Q: What does GW (G0W0 from r2SCAN) give for 2H delafossite CuCrO2?
A: The QP renormalization factor Z_VBM is 0.68 and the CBM quasiparticle weight Z is 0.72.

Task: estimate the GW (G0W0 from r2SCAN) result for Cu2InAlSeS3 in P1.
Answer: QP renormalization factor Z_VBM 0.71 and CBM quasiparticle weight Z 0.79